We ran r²SCAN+rVV10 on baryte (barium sulfate) and found that its volume of the unit cell is 341.0 Å³ and its number of atoms in the cell is 24.
We ran MACE-MPA-0+D3(BJ) (machine-learned potential) on K$_{2}$Pb$_{3}$C$_{3}$O$_{9}$F$_{2}$ (space group P6$_{3}$/mmc) and found that its cell volume is 585.1 Å³ and its number of formula units Z is 2.
We ran PET-MAD-S 1.6 (machine-learned potential) on KTlSe2 (space group I4/mcm) and found that its conventional cell volume (Z = 4) is 473.5 Å³.
We ran r²SCAN on Sr$_{2}$CaTaO$_{6}$ (space group C2/m) and found that its unit cell volume is 289.7 Å³ and its number of formula units Z is 2.
When SrCaCu$_{4}$O$_{4}$ (space group I-4m2) is calculated with HSE, the conventional cell volume (20 atoms) is 283.0 Å³.
When CsAlO(TeO$_{3}$) (space group Pna2$_{1}$) is calculated with r²SCAN, the cell volume (Z = 4) is 564.2 Å³.
We ran PBE+D3(BJ) on BiVSe4 (space group P2/m) and found that its conventional cell volume (Z = 1) is 139.0 Å³ and its volume per atom is 23.17 Å³.
When TiPdPtIn (space group F-43m) is calculated with r²SCAN+D3(BJ)-ATM+SOC, the conventional cell volume (16 atoms) is 261.3 Å³ and the volume per atom is 16.33 Å³.
When HfGe$_{2}$SiO$_{8}$ (space group Cmm2) is calculated with PET-OMAD-S (machine-learned potential), the conventional cell volume is 234.4 Å³ and the number of atoms in the cell is 24.
We ran GGA-PBEsol on LaIn3 (space group Pm-3m) and found that its unit-cell volume is 104.1 Å³, its number of atoms in the cell is 4 and its volume per atom is 26.03 Å³.
When LaPt$_{5}$ (space group P6/mmm) is calculated with SevenNet-l3i5 (machine-learned potential), the cell volume V is 114.7 Å³, the number of formula units Z is 1 and the volume per atom is 19.11 Å³.
When HfNbO₄ (space group P2₁) is calculated with MACE-MPA-0 (machine-learned potential), the unit cell volume is 137.6 Å³, the number of formula units Z is 2 and the volume per atom is 11.47 Å³.
When AlC (space group P6$_{3}$/mmc) is calculated with LAK, the unit-cell volume (4 atoms) is 45.65 Å³.
When Zr5TiO2 (space group C2) is calculated with r²SCAN, the unit cell volume is 276.5 Å³ and the number of formula units Z is 2.
We ran r²SCAN on PdInF$_{5}$ (space group C222$_{1}$) and found that its volume of the unit cell is 1975 Å³ and its number of atoms in the cell is 140.
We ran GGA-PBEsol on Nb₂WCrC₂ (space group P4mm) and found that its conventional cell volume is 72.38 Å³ and its number of atoms in the cell is 6.